compound	symmetry	system	method	result
pyrite-type PtAs2	-	-	PET-OMAD-S (machine-learned potential)	mean linear thermal expansion coefficient at 300 K 7.769 10⁻⁶/K; mean Grüneisen parameter at 300 K 1.531; heat capacity at constant pressure at 300 K 70.50 J/(mol K); entropy at 298.15 K 92.64 J/(mol K)
Sc2W3GeSi3	Pnma	element: Ge	a learned potential, harmonic, on a structure that the potential relaxed and DFT didn't	ratio of the lowest phonon gap's upper edge to its lower (1 if there is no gap) by a learned potential 1.03; zero-point energy by a learned potential 44.7 meV per atom; vibrational entropy at 298 K by a learned potential 231.3 J/(mol K); mean frequency of Ge's vibrations by a learned potential 225 cm⁻¹; root-mean-square displacement of Ge along one axis at 298 K by a learned potential 0.059 Å
WPd2Ag	P4/mmm	ε_biax = -0.75% in the (001) plane	PBEsol+DMFT	electronic heat capacity coefficient γ 4.848 mJ/(mol K²)
CaPd2Al2	I4/mmm	-	r²SCAN	energy above hull 47 meV/atom; cohesive energy 4.28 eV/atom; states at Fermi level 0.48 per eV per atom; unenhanced Sommerfeld coefficient 5.70 mJ/(mol K²); density 5.39 g/cm³